Calculated properties

compound  symmetry  method  magnetic moment [μB/atom]
Hg2Au11In11Se24  P2  HSEsol  0.00